ordered Cs₂Te₁.₅S₁.₅ in P2₁/m by r²SCAN+rVV10 → net magnetization 0.0 μB/atom
WNi5Rh6 in C2/m by r²SCAN → net magnetization 0.5 μB/atom
CsCo₂SbBr₈ in R3̄ by r²SCAN+U+rVV10 → net magnetization 0.0 μB/atom
ZrNi₉Zn₂ intermetallic in R3̄m by r²SCAN → net magnetization 0.2 μB/atom
Mn₂Fe₂GaGe (manganese iron gallium germanide) in P3m1 by r²SCAN (remark: the magnetic order is undecided) → net magnetization 0.5 μB/atom
La₅Y₃ intermetallic in Pmmm by r²SCAN → net magnetization 0.0 μB/atom
Mn₂NiIn₃ intermetallic in P4/mmm by r²SCAN → net magnetization 1.2 μB/atom
Pb₅Zr₂Ti₃O₁₅ (PZT 40/60) in Pmm2 by GGA-PBEsol → net magnetization 0.0 μB/atom